Crystal; Space group; Method; Result
Na3Sm2(BO3)3; Cm, #8; r2SCAN; energy of formation -2.9 eV/atom
Sc2CrWO6; R32; r2SCAN; energy of formation -2.8 eV/atom
SrCd5; P6/mmm; r2SCAN; "density 7.18 g/cm³; energy above competing phases 7 meV/atom; cohesive energy 1.44 eV/atom; states at Fermi level 0.35 per eV per atom"
MnBrCl2; C2/m; r²SCAN+U+rVV10; "density 3.42 g/cm³; energy above competing phases 99 meV/atom"